DFT results

Formula & Space group & Theory & Result \\
\hline
SrPt$_{2}$SnBi & P2$_{1}$/m, no. 11 & r²SCAN+rVV10 & field gradient Vzz (Bi) -36.3 ×10²¹ V/m²; field gradient's asymmetry (Bi) 0.60; quadrupole coupling size (Bi) 371 MHz; highest NQR line (Bi) 59.9 MHz \\
TiGa$_{3}$ & I4/mmm, no. 139 & DFT (r2SCAN) & field gradient Vzz (Ti) -0.24 ×10²¹ V/m²; field gradient's asymmetry (Ti) 0.00; quadrupole coupling size (Ti) 1.42 MHz; highest NQR line (Ti) 0.303 MHz \\
LiNbO3-type MgTiO$_{3}$ & R3c, no. 161 & DFT (r2SCAN) & field gradient Vzz (Mg) 0.60 ×10²¹ V/m²; field gradient's asymmetry (Mg) 0.00; quadrupole coupling size (Mg) 2.86 MHz; highest NQR line (Mg) 0.859 MHz; field gradient Vzz (Ti) 2.70 ×10²¹ V/m²; field gradient's asymmetry (Ti) 0.00 \\
double perovskite La$_{2}$NiMnO$_{6}$ & P2$_{1}$/c, no. 14 & r²SCAN+U & field gradient Vzz (La) -9.99 ×10²¹ V/m²; field gradient's asymmetry (La) 0.16; quadrupole coupling size (La) 49.8 MHz; highest NQR line (La) 10.6 MHz; field gradient Vzz (Ni) 0.062 ×10²¹ V/m²; field gradient's asymmetry (Ni) 0.90 \\
LaNiIrSnP & P4/nmm, no. 129 & DFT (r2SCAN) & field gradient Vzz (La) -8.59 ×10²¹ V/m²; field gradient's asymmetry (La) 0.00; quadrupole coupling size (La) 42.8 MHz; highest NQR line (La) 9.17 MHz; field gradient Vzz (Ni) -2.42 ×10²¹ V/m²; field gradient's asymmetry (Ni) 0.00 \\
Na2LiHgBr5 & Cmc21 & r²SCAN+rVV10 & field gradient Vzz (Li) 0.063 ×10²¹ V/m²; field gradient's asymmetry (Li) 0.94; quadrupole coupling size (Li) 0.061 MHz; highest NQR line (Li) 0.035 MHz \\
Rb$_{3}$PaU$_{3}$Te$_{8}$ & R$\bar{3}$m, no. 166 & r²SCAN+rVV10 & field gradient Vzz (Rb) -2.94 ×10²¹ V/m²; field gradient's asymmetry (Rb) 0.30; quadrupole coupling size (Rb) 9.49 MHz; highest NQR line (Rb) 4.82 MHz \\
Mg$_{5}$Ni$_{6}$Al & Immm, no. 71 & DFT (r2SCAN) & field gradient Vzz (Al) -0.20 ×10²¹ V/m²; field gradient's asymmetry (Al) 0.25; quadrupole coupling size (Al) 0.714 MHz; highest NQR line (Al) 0.211 MHz \\
Ta$_{2}$MoGa & P4/mmm, no. 123 & DFT (r2SCAN) & field gradient Vzz (Ta) -18.9 ×10²¹ V/m²; field gradient's asymmetry (Ta) 0.00; quadrupole coupling size (Ta) 1452 MHz; highest NQR line (Ta) 311 MHz; field gradient Vzz (Mo) 7.16 ×10²¹ V/m²; field gradient's asymmetry (Mo) 0.00 \\
C$_{11}$H$_{8}$Br$_{3}$O$_{7}$Re & P$\bar{1}$, no. 2 & r²SCAN+rVV10 & field gradient Vzz (Re) -13.2 ×10²¹ V/m²; field gradient's asymmetry (Re) 0.28; quadrupole coupling size (Re) 619 MHz; highest NQR line (Re) 183 MHz \\
LiSr$_{3}$Bi$_{2}$H & Pnma, no. 62 & r²SCAN+rVV10 & field gradient Vzz (Li) 0.096 ×10²¹ V/m²; field gradient's asymmetry (Li) 0.43; quadrupole coupling size (Li) 0.093 MHz; highest NQR line (Li) 0.048 MHz; field gradient Vzz (H) -0.031 ×10²¹ V/m²; field gradient's asymmetry (H) 0.19 \\
MnP$_{5}$O$_{15}$ & P2$_{1}$/m, no. 11 & r²SCAN+U+rVV10 & field gradient Vzz (Mn) -4.80 ×10²¹ V/m²; field gradient's asymmetry (Mn) 0.11; quadrupole coupling size (Mn) 38.3 MHz; highest NQR line (Mn) 11.5 MHz \\
Mo3PdN & Pm-3m & DFT (r2SCAN) & field gradient Vzz (Mo) -11.2 ×10²¹ V/m²; field gradient's asymmetry (Mo) 0.00; quadrupole coupling size (Mo) 5.96 MHz; highest NQR line (Mo) 1.79 MHz; field gradient Vzz (Pd) 0.00 ×10²¹ V/m²; field gradient Vzz (N) 0.00 ×10²¹ V/m² \\
ZnTeO$_{3}$ & Pbca, no. 61 & DFT (r2SCAN) & field gradient Vzz (Zn) -3.45 ×10²¹ V/m²; field gradient's asymmetry (Zn) 0.73; quadrupole coupling size (Zn) 10.2 MHz; highest NQR line (Zn) 2.81 MHz; field gradient Vzz (Te) -46.4 ×10²¹ V/m²; field gradient's asymmetry (Te) 0.12 \\
GaPO$_{3}$S & P1, no. 1 & DFT (r2SCAN) & field gradient Vzz (Ga) -4.62 ×10²¹ V/m²; field gradient's asymmetry (Ga) 0.60; quadrupole coupling size (Ga) 19.1 MHz; highest NQR line (Ga) 10.1 MHz; field gradient Vzz (P) 1.02 ×10²¹ V/m²; field gradient's asymmetry (P) 0.76 \\
KTlAg$_{2}$Cl$_{6}$ & R3, no. 146 & r²SCAN+rVV10 & field gradient Vzz (K) 0.84 ×10²¹ V/m²; field gradient's asymmetry (K) 0.00; quadrupole coupling size (K) 1.22 MHz; highest NQR line (K) 0.611 MHz; field gradient Vzz (Tl) -0.56 ×10²¹ V/m²; field gradient's asymmetry (Tl) 0.00 \\
CaNi$_{4}$Sn$_{2}$ & I4/mcm, no. 140 & DFT (r2SCAN) & field gradient Vzz (Ca) 4.84 ×10²¹ V/m²; field gradient's asymmetry (Ca) 0.00; quadrupole coupling size (Ca) 4.77 MHz; highest NQR line (Ca) 1.02 MHz; field gradient Vzz (Ni) -2.20 ×10²¹ V/m²; field gradient's asymmetry (Ni) 0.19 \\
CrNi$_{6}$Rh$_{2}$ & C2/m, no. 12 & DFT (r2SCAN) & field gradient Vzz (Cr) 2.07 ×10²¹ V/m²; field gradient's asymmetry (Cr) 0.06; quadrupole coupling size (Cr) 7.49 MHz; highest NQR line (Cr) 3.75 MHz; field gradient Vzz (Rh) -3.34 ×10²¹ V/m²; field gradient's asymmetry (Rh) 0.26 \\
CsNa3Sr4Cl12 & Im-3 & r²SCAN+rVV10 & field gradient Vzz (Cs) 0.00 ×10²¹ V/m²; field gradient Vzz (Na) 1.75 ×10²¹ V/m²; field gradient's asymmetry (Na) 0.17; quadrupole coupling size (Na) 4.41 MHz; highest NQR line (Na) 2.21 MHz; field gradient Vzz (Sr) 0.46 ×10²¹ V/m² \\
C6N4S2Cl2 & P21/c & r²SCAN+rVV10 & field gradient Vzz (S) 18.5 ×10²¹ V/m²; field gradient's asymmetry (S) 0.26; quadrupole coupling size (S) 31.0 MHz; highest NQR line (S) 15.7 MHz; field gradient Vzz (Cl) 37.0 ×10²¹ V/m²; field gradient's asymmetry (Cl) 0.18 \\
CsCdCo$_{2}$Cl$_{8}$ & P$\bar{1}$, no. 2 & r²SCAN+U+rVV10 & field gradient Vzz (Cs) -1.70 ×10²¹ V/m²; field gradient's asymmetry (Cs) 0.94; quadrupole coupling size (Cs) 0.141 MHz; highest NQR line (Cs) 0.027 MHz; field gradient Vzz (Cd) -0.94 ×10²¹ V/m²; field gradient's asymmetry (Cd) 0.92 \\
KCdNpBr$_{6}$ & P$\bar{3}$1c, no. 163 & r²SCAN+U & field gradient Vzz (Br) -12.5 ×10²¹ V/m²; field gradient's asymmetry (Br) 0.74; quadrupole coupling size (Br) 93.6 MHz; highest NQR line (Br) 50.9 MHz \\
Cu$_{10}$Mn$_{2}$Fe$_{3}$Sn$_{5}$S$_{20}$ & I222, no. 23 & DFT (r2SCAN) & field gradient Vzz (Mn) 0.90 ×10²¹ V/m²; field gradient's asymmetry (Mn) 0.22; quadrupole coupling size (Mn) 7.22 MHz; highest NQR line (Mn) 2.14 MHz \\
Cr$_{4}$MnRh$_{15}$ & P4/mmm, no. 123 & DFT (r2SCAN) & field gradient Vzz (Mn) -0.04 ×10²¹ V/m²; field gradient's asymmetry (Mn) 0.00; quadrupole coupling size (Mn) 0.327 MHz; highest NQR line (Mn) 0.098 MHz \\
NaMnMoF$_{6}$ & P$\bar{3}$1c, no. 163 & r²SCAN+U & field gradient Vzz (F) 6.41 ×10²¹ V/m²; field gradient's asymmetry (F) 0.99 \\
La$_{2}$Pt$_{2}$Au & P4/mbm, no. 127 & DFT (r2SCAN) & field gradient Vzz (La) -5.65 ×10²¹ V/m²; quadrupole coupling size (La) 28.2 MHz; highest NQR line (La) 5.66 MHz \\
MgFeGaO4 & Imma & r²SCAN+U & field gradient Vzz (Mg) 0.092 ×10²¹ V/m²; field gradient's asymmetry (Mg) 0.08; quadrupole coupling size (Mg) 0.444 MHz; highest NQR line (Mg) 0.133 MHz; field gradient Vzz (Fe) -2.30 ×10²¹ V/m²; field gradient's asymmetry (Fe) 0.61 \\
LaMoO$_{4}$ & Cmcm, no. 63 & r²SCAN+U & field gradient Vzz (La) -19.4 ×10²¹ V/m²; field gradient's asymmetry (La) 0.96; quadrupole coupling size (La) 96.5 MHz; highest NQR line (La) 18.6 MHz; field gradient Vzz (Mo) -12.8 ×10²¹ V/m²; field gradient's asymmetry (Mo) 0.89 \\
Y$_{2}$CuGa$_{2}$Ge & P$\bar{6}$m2, no. 187 & DFT (r2SCAN) & field gradient Vzz (Y) 0.49 ×10²¹ V/m²; field gradient's asymmetry (Y) 0.00; field gradient Vzz (Cu) 4.39 ×10²¹ V/m²; field gradient's asymmetry (Cu) 0.00; quadrupole coupling size (Cu) 23.3 MHz; highest NQR line (Cu) 11.7 MHz \\
SrY$_{2}$Ag$_{2}$Al$_{7}$ & R$\bar{3}$m, no. 166 & DFT (r2SCAN) & field gradient Vzz (Sr) 3.35 ×10²¹ V/m²; field gradient's asymmetry (Sr) 0.00; quadrupole coupling size (Sr) 24.7 MHz; highest NQR line (Sr) 4.12 MHz; field gradient Vzz (Y) 2.44 ×10²¹ V/m²; field gradient's asymmetry (Y) 0.00 \\
wurtz-stannite Cu$_{2}$HgSiS$_{4}$ & - & DFT (r2SCAN) & field gradient Vzz (Cu) 1.27 ×10²¹ V/m²; field gradient's asymmetry (Cu) 0.51; quadrupole coupling size (Cu) 6.76 MHz; highest NQR line (Cu) 3.52 MHz; field gradient Vzz (Si) 0.184 ×10²¹ V/m² \\
Ba2CaNi3F12 & R-3m & r²SCAN+U & field gradient Vzz (Ba) -1.66 ×10²¹ V/m²; field gradient's asymmetry (Ba) 0.01; quadrupole coupling size (Ba) 9.47 MHz; highest NQR line (Ba) 4.74 MHz; field gradient Vzz (Ca) 4.27 ×10²¹ V/m²; field gradient's asymmetry (Ca) 0.00 \\